Calculated properties

Task: estimate the r2SCAN+U result for Cd2MnUO6 (space group C2/c) (remark: the magnetic order is undecided).
Answer: largest atomic moment 4.19 μB, magnetisation 0.41 T and lead of parallel spins over the best other order 0.0 meV per magnetic atom

Task: estimate the r2SCAN+U result for GaV5O10 (space group P-1).
Answer: largest atomic moment 1.51 μB, magnetisation 0.57 T and lead of parallel spins over the best other order 3 meV per magnetic atom

Q: What does r2SCAN+rVV10 give for KFeI4 (space group I41/a)?
A: The largest atomic moment is 3.72 μB, the magnetisation is 0.00 T and the lead of parallel spins over the best other order is -13 meV per magnetic atom.

Q: What does r2SCAN+U give for Li2Mn2(SO4)3 (space group Fmm2)?
A: The largest atomic moment is 4.23 μB, the magnetisation is 0.00 T and the lead of parallel spins over the best other order is -4 meV per magnetic atom.

Q: What does r2SCAN give for Sc4GaAs (space group I422)?
A: The largest atomic moment is 0.43 μB, the magnetisation is 0.31 T, the size of the spin polarisation at Fermi level is 13 % and the lead of parallel spins over the best other order is 12 meV per magnetic atom.

Task: estimate the HSE06 result for MnSO4 (space group Pmn21).
Answer: largest atomic moment 4.29 μB, magnetisation 0.00 T and lead of parallel spins over the best other order -10 meV per magnetic atom
Experimentally, MnSO4 (CrVO4 type) has an ordered moment of 4.8 μB (for Mn, neutron diffraction).

Q: What does r2SCAN+rVV10 give for RbRh2VSe6 (space group C2/m) (remark: the magnetic order is undecided)?
A: The largest atomic moment is 1.69 μB, the magnetisation is 0.07 T, the size of the spin polarisation at Fermi level is 52 % and the lead of parallel spins over the best other order is 1 meV per magnetic atom.

Task: estimate the r2SCAN result for Fe3Pd2Pt (space group Pmmm).
Answer: largest atomic moment 3.48 μB, magnetisation 1.45 T, size of the spin polarisation at Fermi level 64 % and lead of parallel spins over the best other order 36 meV per magnetic atom

Q: What does r2SCAN give for LiMnNiSi (space group F-43m)?
A: The largest atomic moment is 3.65 μB, the magnetisation is 1.01 T, the size of the spin polarisation at Fermi level is 42 % and the lead of parallel spins over the best other order is 36 meV per magnetic atom.

Task: estimate the r2SCAN+rVV10 result for CsCrSnS4 (space group Pm).
Answer: largest atomic moment 2.77 μB, magnetisation 0.00 T and lead of parallel spins over the best other order -22 meV per magnetic atom

Task: estimate the r2SCAN+U result for Mn(AsF6)F2 (space group C2/m).
Answer: largest atomic moment 3.16 μB, magnetisation 0.00 T and lead of parallel spins over the best other order -1.3 meV per magnetic atom

Q: What does r2SCAN give for Mn3HgB (space group Pm-3m)?
A: The largest atomic moment is 3.20 μB, the magnetisation is 1.66 T, the size of the spin polarisation at Fermi level is 4 % and the lead of parallel spins over the best other order is 46 meV per magnetic atom.

Task: estimate the r2SCAN result for MnPd2Te (space group Fm-3m).
Answer: largest atomic moment 4.32 μB, magnetisation 0.00 T, size of the spin polarisation at Fermi level 0.0 % and lead of parallel spins over the best other order -40 meV per magnetic atom

Task: estimate the r2SCAN result for FePd6C (space group R-3).
Answer: largest atomic moment 3.54 μB, magnetisation 0.39 T, size of the spin polarisation at Fermi level 20 % and lead of parallel spins over the best other order 87 meV per magnetic atom

Q: What does r2SCAN give for MnS (space group P4/nmm)?
A: The largest atomic moment is 3.99 μB, the magnetisation is 0.00 T and the lead of parallel spins over the best other order is -374 meV per magnetic atom.
Measurements on MnS (α, Fm-3m) find an ordered moment of 5 μB (for Mn, low temperature, neutron diffraction).

Task: estimate the r2SCAN+U result for Rb2MgCrF6 (space group Pmc21).
Answer: largest atomic moment 3.10 μB, magnetisation 0.00 T and lead of parallel spins over the best other order -2 meV per magnetic atom